Calculated properties

## Ca2AgAl7 intermetallic in P4mm
r2SCAN results
V/N: 20.6 Å^3/atom

## CaC2 (calcium dicarbide) in Immm
r2SCAN results
electron Fröhlich coupling constant: 2.17
e⁻ polaron binding energy: 114 meV
polaron effective mass m*p (electron): 1.0 m_0
hole polaron coupling constant (Froehlich alpha): 3.13
h⁺ polaron binding energy: 167 meV
effective mass of the hole polaron: 2.6 m_0

## strontium yttrium copper telluride SrYCuTe3 in Cmcm
r²SCAN+rVV10 results
mean Bader charge on strontium atoms: 1.50 e
mean Bader charge on yttrium atoms: 1.85 e
mean Bader charge on copper atoms: 0.14 e
mean Bader charge on tellurium atoms: -1.16 e

## Re3B on Ge(111)
r²SCAN with HSE06 band edges results
remark: this method failed its lab check
n-type SBH: 0.49 eV
p-type SBH: 0.16 eV

## palladium tin arsenide Pd4SnAs in Pnma
r2SCAN results
V/N: 16.2 Å^3/atom

## Gd15Cu16SbO48 in Cm
HSE06 results
remark: the magnetic order is undecided
magnetization M: 0.79 μ_B/atom

## Cs2AgCuBr4Cl2 in I4/mmm
r²SCAN+U+rVV10 results
5p orbital population per Cs atom (occupied states): 6.0
DOS-weighted average of E − EF over occupied Cs 5p states: -6.87 eV
4d orbital population per Ag atom (occupied states): 9.6
DOS-weighted average of E − EF over occupied Ag 4d states: -3.43 eV
3d orbital population per Cu atom (occupied states): 9.5
DOS-weighted average of E − EF over occupied Cu 3d states: -3.48 eV

## Ba6Sr2Cu7CoO24 in Pmm2
r2SCAN results
mean Bader charge on barium atoms: 1.59 e
mean Bader charge on strontium atoms: 1.64 e
mean Bader charge on copper atoms: 1.38 e
mean Bader charge on cobalt atoms: 1.74 e
mean Bader charge on oxygen atoms: -1.01 e

## Pnma NiGe(001) on P21 Te2O5(001)
r²SCAN+rVV10 results
remark: this method failed a lab check: work of separation
work of separation per unit area: 0.94 J m⁻²

## Sc0.8Al0.2O1.29N0.14/GaN interface
r²SCAN with hybrid band edges results
remark: a learned potential made the glass; this method failed a lab check: barrier for electrons
conduction band offset (barrier for electrons): 1.681 eV

## Ga2SiSe in I-42d
r2SCAN results
powder d_eff: 87.2 pm/V
maximum SHG coefficient d for parallel pump and harmonic polarizations: 119 pm/V
Miller coefficient: 0.086 pm/V

## Cd2Sn2Se3Te in P4mm, lattice parameters set to Pb2Sn2Se3Te values
PBEsol results
N(E) within ~0.2 eV of EF: 0.139 states/eV per atom